Calculated properties

formula	space group	case	theory	Np isomer shift relative to NpAl2 [mm/s]
SnNpNaBr6	P-31c, No. 163	Mössbauer hyperfine parameters of 237Np	DFT-r2SCAN	29
NpCuKCl6	P-31c, No. 163	Mössbauer hyperfine parameters of 237Np	r²SCAN+rVV10	-2